When Zr₂CoAu intermetallic (P4/mmm) is calculated with r2SCAN, the energy above hull is 57 meV/atom, the cohesive energy is 5.28 eV/atom, the states at Fermi level is 0.81 per eV per atom, the unenhanced Sommerfeld coefficient is 7.60 mJ/(mol K²), the density is 9.96 g/cm³ and the formation energy with spin-orbit coupling is -0.418 eV/atom.